Simulation summary

[MS-B86bl] WV2Ge2Si4 (C2/m) (remark: doubtful: it includes the strain energy of another functional's geometry): formation energy = -0.27 eV atom⁻¹
[r2SCAN+rVV10] Sc3Sb2Te (Immm, no. 71): formation energy = -1.23 eV atom⁻¹
[r2SCAN] CrAg5 (C2/m): formation energy = 0.11 eV atom⁻¹
[PBEsol+D3(BJ)] KRb2TeF (P4/mmm): formation energy = -1.77 eV atom⁻¹
[r2SCAN] Sr2Zn3Al4Sn (P-4m2, no. 115): formation energy = -0.30 eV atom⁻¹
[r2SCAN] Ni8Zn3Ga3Sn10 (R3m, no. 160): formation energy = -0.17 eV atom⁻¹
[LDA] Pt4ZrS5Se5 (P3m1) (remark: doubtful: it includes the strain energy of another functional's geometry): formation energy = -0.66 eV atom⁻¹
[revPBE+D3] Ga4SnSe7 (Pc) (remark: D3 may have made this false): formation energy = -0.55 eV atom⁻¹
[r2SCAN+SOC] Mg3Pd4Al2 (P-3m1, no. 164): formation energy = -0.73 eV atom⁻¹
[rVV10] AgAuTe4 (P2/c, no. 13): formation energy = -0.05 eV atom⁻¹
[r2SCAN] Ti3CoIr2Ga2Al (Amm2, no. 38): formation energy = -0.77 eV atom⁻¹
[r2SCAN] BaSrB2S5 (P1, no. 1): formation energy = -1.39 eV atom⁻¹
[HSE06] Ba3SrZn2P2Sb2 (Pm, no. 6): formation energy = -1.03 eV atom⁻¹
[r2SCAN] GaRhO3 (R-3c, no. 167), chemically disordered alloy: formation energy = -1.45 eV atom⁻¹
[r2SCAN] La8Ir4In (C2/m, no. 12): formation energy = -0.67 eV atom⁻¹
[OFR2] In2Ga2PSb3 (Cm, no. 8) (remark: doubtful: it includes the strain energy of another functional's geometry): formation energy = -0.21 eV atom⁻¹
[HSE06] Li3BiSe4 (I4/mmm, no. 139) (remark: doubtful: it includes the strain energy of another functional's geometry): formation energy = -0.65 eV atom⁻¹
[r2SCAN] NdTa3O9 (P21/m, no. 11): formation energy = -3.30 eV atom⁻¹
[r2SCAN+rVV10] W3Se2S4 (P-6m2, no. 187): formation energy = -0.80 eV atom⁻¹
[r2SCAN] La2Ir4PdGe3 (P-4m2, no. 115): formation energy = -0.76 eV atom⁻¹
[r2SCAN+rVV10] Fr4RuO4 (I4/m): formation energy = -1.35 eV atom⁻¹
[BEEF-vdW] Sr2LaNbO6 (C2/m, no. 12): formation energy = -3.12 eV atom⁻¹
[r2SCAN] CaAlH5 (P21/c, no. 14): formation energy = -0.37 eV atom⁻¹
[r2SCAN] TiV2Mo3B4 (Amm2): formation energy = -0.71 eV atom⁻¹
[r2SCAN] TaRhAu2 (Pmma, no. 51): formation energy = -0.25 eV atom⁻¹
[PBEsol] Ti3MoC2As2 (P3m1, no. 156): formation energy = -0.85 eV atom⁻¹
[r2SCAN] Rb3Tl3CdF8 (R-3m, no. 166): formation energy = -2.38 eV atom⁻¹
[HSE06] CsKRbLaI6 (R3, no. 146): formation energy = -1.78 eV atom⁻¹
[r2SCAN+D4] Ga5P2Sb3 (I-4m2) (remark: doubtful: it includes the strain energy of another functional's geometry): formation energy = -0.26 eV atom⁻¹
[r2SCAN+rVV10] MgIn15Bi4 (P4/mmm, no. 123): formation energy = 0.01 eV atom⁻¹
[r2SCAN] CaAlO(BO3) (P63, no. 173): formation energy = -3.04 eV atom⁻¹
[PET-MAD-S 1.6 (machine-learned potential)] Sr2MgBi2 (Cmc21, no. 36): formation energy = -0.98 eV atom⁻¹